DFT results

cubic AgCo3C (space group Pm-3m, cubic) by PBEsol+DMFT → Sommerfeld coefficient γ 102.15 mJ/(mol K²)
monoclinic PdZrSi (space group P21/m, monoclinic) by r2SCAN → hull distance 9 meV/atom, atomization energy per atom 5.85 eV per atom, density of states at the Fermi level 0.29 per eV per atom, γ_band 2.07 mJ/(mol K²), density ρ 7.61 g/cc
cubic RhAsTe (space group P213, cubic) by r2SCAN → lowest q = 0 optical phonon frequency ν_opt (minus sign if imaginary) 105.3 cm^-1, mean coefficient of linear thermal expansion at T = 300 K 7.556 ×10⁻⁶ K⁻¹, average Grüneisen parameter at 300 K 1.501, Cp at 300 K 70.77 J/(mol K), entropy at 298.15 K 92.04 J/(mol K)
Hf2Ta3Ir (space group P63/mmc) by r2SCAN → hull distance 0.0 meV/atom, atomization energy per atom 7.70 eV per atom, density of states at the Fermi level 0.54 per eV per atom, γ_band 7.62 mJ/(mol K²), density ρ 15.93 g/cc, SOC-corrected formation energy -0.429 eV per atom
TlCu2S2 (space group I4/mmm) by r2SCAN → hull distance 0.0 meV/atom, atomization energy per atom 3.51 eV per atom, density of states at the Fermi level 0.51 per eV per atom, γ_band 6.00 mJ/(mol K²), density ρ 6.83 g/cc, SOC-corrected formation energy -0.320 eV per atom
α-V2O5 by r2SCAN+rVV10 → Cv (T = 50 K) 17.5 J/(mol K), Cv (T = 100 K) 49.7 J/(mol K), Cv (T = 200 K) 97.3 J/(mol K), Cv (T = 298 K) 123.9 J/(mol K), Cv (T = 600 K) 156.1 J/(mol K), Cv (T = 1000 K) 167.3 J/(mol K) [experimental value: heat capacity = 31 cal/(mol K) (298 K)]
Au6Sn12Ge (space group R-3) by r2SCAN → hull distance 72 meV/atom, atomization energy per atom 3.36 eV per atom, density of states at the Fermi level 0.32 per eV per atom, γ_band 14.6 mJ/(mol K²), density ρ 8.88 g/cc, SOC-corrected formation energy -0.031 eV per atom
orthorhombic V2TaGe6 (space group C222, orthorhombic), (001) surface plane, thickness t = 6.6 Å by PBEsol+DMFT → Sommerfeld coefficient γ 74.043 mJ/(mol K²)
Rh3Ga2S2 (space group R-3m) by PBEsol+DMFT → Sommerfeld coefficient γ 8.330 mJ/(mol K²)
cubic SnPdZr (space group F-43m, cubic) by r2SCAN → vibrational contribution to the entropy at 50 K 9.0 J/(mol K), vibrational contribution to the entropy at 100 K 33.9 J/(mol K), vibrational contribution to the entropy at 200 K 75.6 J/(mol K), vibrational contribution to the entropy at 298 K 103.5 J/(mol K), vibrational contribution to the entropy at 600 K 154.5 J/(mol K), vibrational contribution to the entropy at 1000 K 192.3 J/(mol K)
orthorhombic In2Pd2Ti (space group Pmmn, orthorhombic) by r2SCAN → hull distance 43 meV/atom, atomization energy per atom 4.05 eV per atom, density of states at the Fermi level 0.47 per eV per atom, γ_band 5.55 mJ/(mol K²), density ρ 8.55 g/cc
tetragonal In6TiHfSc4 (space group I4/mmm, tetragonal), +2.25% equibiaxial strain in (001), other strain components zero by PBEsol+DMFT → Sommerfeld coefficient γ 36.49 mJ/(mol K²)
amorphous Si0.16As0.22Se0.62 by r2SCAN+rVV10 (remark: a learned potential made the glass) → lattice vibrational entropy at 300 K 4.59 k_B per atom, zero-point energy per atom 32.9 meV/atom
amorphous Ge44Si21Te23Se12 by r2SCAN+rVV10 (remark: a learned potential made the glass) → lattice vibrational entropy at 300 K 4.37 k_B per atom, zero-point energy per atom 32.9 meV/atom
hexagonal Sc2Si (space group P-62m, hexagonal) by r2SCAN → hull distance 34 meV/atom, atomization energy per atom 4.93 eV per atom, density of states at the Fermi level 0.50 per eV per atom, γ_band 3.51 mJ/(mol K²), density ρ 3.21 g/cc
rhombohedral SnIn4MgS8 (space group R3m, rhombohedral) by r2SCAN → vibrational contribution to the entropy at 50 K 60 J/(mol K), vibrational contribution to the entropy at 100 K 165 J/(mol K), vibrational contribution to the entropy at 200 K 343 J/(mol K), vibrational contribution to the entropy at 298 K 468 J/(mol K), vibrational contribution to the entropy at 600 K 703 J/(mol K), vibrational contribution to the entropy at 1000 K 879 J/(mol K)